Calculated properties

C₈H₂₀Cu₄N₂O₁₈P₄ (P1̄) by r²SCAN+rVV10 → C 2p PDOS per atom integrated over occupied states 2.8, centre of gravity of the occupied C 2p states with respect to the top of the valence band -5.41 eV, P 3p PDOS per atom integrated over occupied states 1.3, centre of gravity of the occupied P 3p states with respect to the top of the valence band -5.93 eV, O 2p PDOS per atom integrated over occupied states 5.0, centre of gravity of the occupied O 2p states with respect to the top of the valence band -4.07 eV
RhRuHfGe (I4̄m2) by r2SCAN → Hf 5d PDOS per atom integrated over occupied states 2.9, band center ε_5d − EF of occupied Hf states -3.42 eV, Ru 4d PDOS per atom integrated over occupied states 7.5, band center ε_4d − EF of occupied Ru states -2.56 eV, Rh 4d PDOS per atom integrated over occupied states 8.3, band center ε_4d − EF of occupied Rh states -3.27 eV
Pa₄CeO₁₀ (I4/mmm) by r2SCAN → Ce 5d PDOS per atom integrated over occupied states 1.2, band center ε_5d − EF of occupied Ce states -6.12 eV, Ce 4f PDOS per atom integrated over occupied states 1.2, band center ε_4f − EF of occupied Ce states -1.11 eV, Pa 6d PDOS per atom integrated over occupied states 1.4, band center ε_6d − EF of occupied Pa states -6.91 eV
KFe₄P₃O₁₂ (P2₁/c) by r²SCAN+U → K 3p PDOS per atom integrated over occupied states 6.0, centre of gravity of the occupied K 3p states with respect to the top of the valence band -13.09 eV, Fe 3d PDOS per atom integrated over occupied states 6.2, centre of gravity of the occupied Fe 3d states with respect to the top of the valence band -3.62 eV, P 3p PDOS per atom integrated over occupied states 1.0, centre of gravity of the occupied P 3p states with respect to the top of the valence band -7.03 eV